Calculated properties

Ni4ZnB [Immm] was studied in DFT (r2SCAN), where its V_zz(Zn) equals -2.09 ×10²¹ V/m², its Zn quadrupolar asymmetry parameter η_Q equals 0.02, its abs(C_Q) for Zn equals 6.17 MHz, its highest Zn NQR frequency equals 1.85 MHz, its V_zz(B) equals 0.44 ×10²¹ V/m² and its B quadrupolar asymmetry parameter η_Q equals 0.26.
Within DFT (r2SCAN), MgMn3C [P4mm] is found to have a maximum sphere-projected spin moment of 3.26 μB.
Rb2SrV4O12 [P4/nbm] was studied in DFT (r2SCAN), where its incompressibility equals 44 GPa.
Within DFT (r2SCAN), Mn4FeCo10Ga5 [R-3m] is found to have a N(E_F) of 0.57 per eV per atom.